Computed values

[PBEsol + spin-orbit coupling] Pt3CaP (P4/nmm, No. 129): plasma energy = 3.5 eV, root mean square Fermi speed = 0.42 ×10⁶ m/s, coupling weighted logarithmic mean phonon energy = 10 meV, coupling weighted root mean square phonon energy = 14 meV, lambda times mean square phonon energy = 160 meV², phonon energy below which half of lambda lies = 9.0 meV
[PBEsol + spin-orbit coupling] Sc3Sb2Te (P63/mmc, No. 194): plasma energy (a) = 3.4 eV, plasma energy (c) = 1.2 eV